Simulation summary

At the PET-OMat-S (machine-learned potential) level, Zr2Pd2Au [No. 63] shows a cell volume V (Z = 4) of 371.6 Å³ and a volume per atom of 18.58 Å³.
At the DFT-r2SCAN level, Ta3Ir5 [Cmmm] shows a unit cell volume of 246.9 Å³ and a number of formula units Z of 2.
According to GFN1-xTB (tight binding), Ga4PAs2Sb [No. 1] has a unit cell volume of 198.1 Å³ and a number of atoms in the cell of 8.
At the DFT-PBE level, MgCuPI [No. 123] shows a conventional cell volume (Z = 1) of 83.95 Å³ and a volume per atom of 20.99 Å³.
According to r2SCAN+U, scandium(III) chromate [No. 155] has a cell volume (hexagonal axes, Z = 3) of 875.7 Å³.
At the PET-MAD-S 1.6 (machine-learned potential) level, Cd3Zn2SeTe4 [Imm2] shows a conventional cell volume of 622.2 Å³ and a number of formula units Z of 2.
At the DFT-r2SCAN level, TlNbO4 [P2/c] shows a volume of the conventional unit cell of 153.9 Å³ and a number of formula units Z of 2.
According to rVV10, oxovanadium(V) phosphate [No. 129] has a cell volume V of 164.8 Å³ and a number of formula units Z of 2.
At the DFT-PBEsol level, scandium diboride [No. 63] shows a unit-cell volume of 137.3 Å³ and a number of formula units Z of 4.
At the DFT-PBEsol level, TaNbN2 [No. 174] shows a cell volume V of 134.9 Å³, a number of atoms in the cell of 12 and a volume per atom of 11.24 Å³.
According to PBE+D3, rocksalt lithium bromide has a unit-cell volume of 160.3 Å³, a number of atoms in the cell of 8 and a volume per atom of 20.04 Å³.
At the DFT-HSE06 level, ZnHg3SeTe3 [No. 160] shows a conventional cell volume (hexagonal axes, 24 atoms) of 773.6 Å³ and a volume per atom of 32.24 Å³.